First-principles data

At the r2SCAN+rVV10 level, amorphous 21.2In2O3·30.3ZnO·25.5GeO2·23SnO2 (remark: a learned potential made the glass) shows a mass density (ρ) of 6.06 g/cm³.

At the DFT-PBEsol level, MgCdSSe (space group #156) (-1.5% biaxial strain in the (0001) plane) shows a wavenumber of the lowest-lying optical phonon at the Brillouin zone centre (negative if imaginary) of 52.05 cm-1, a directionally averaged lattice thermal conductivity κ_L at room temperature of 7.384 W/(m·K), a κ_L perpendicular to c at room temperature of 8.098 W/(m·K), a c-axis component of the lattice thermal conductivity tensor at room temperature of 5.957 W/(m·K) and a κ_l,avg (300 K, no isotope scattering) of 7.587 W/(m·K).